Calculated properties

Na3TaSe4 in P21
functional: r2SCAN+rVV10
volume of the unit cell (16 atoms): 433.8 Å³
volume per atom: 27.11 Å³

CoNi in C2/m
functional: PBEsol
volume of the conventional unit cell: 82.95 Å³
number of formula units Z: 4

cubic Laves phase Fe₂Lu
functional: optB86b-vdW
unit-cell volume: 351.6 Å³
number of formula units Z: 8

Ga₅N₂As₃ in Imm2, no. 44
functional: r²SCAN
volume of the conventional unit cell (20 atoms): 350.3 Å³
volume per atom: 17.51 Å³